First-principles data

Sc₂TaFe in P4mm; r²SCAN; real part of the dielectric function at 633 nm: -0.79; imaginary part of the relative permittivity at 633 nm: 16
Zr4C2Se in R-3m; r²SCAN; real part of the dielectric function at 633 nm: 0.62; imaginary part of the relative permittivity at 633 nm: 14